Bi2MnSc [P-3m1, trigonal]
functional: GGA-PBE
anisotropy field μ_0H_K calculated self-consistently with PBE: 22.3 T
hardness parameter κ (PBE, self-consistent): 5.08
energy-product limit (SCF, GGA-PBE): 37 kJ/m³
spontaneous magnetization μ_0M_s in GGA-PBE: 0.43 T